{"compound": "potassium chromium chloride KCrCl3", "space_group": "#14", "method": "r2SCAN+rVV10", "atomic volume [Å³ per atom]": 23.9}
{"compound": "cesium gold rhodium oxide Cs2AuRhO4", "space_group": "#38", "method": "r2SCAN", "atomic volume [Å³ per atom]": 24.6}